Calculated properties

r2SCAN run on CdCuNaI₄ (I4̄) finished: ΔE_f = -0.8 eV atom⁻¹
r2SCAN run on Dy2NiAs2 (R-3m) finished: ΔE_f = -1.4 eV atom⁻¹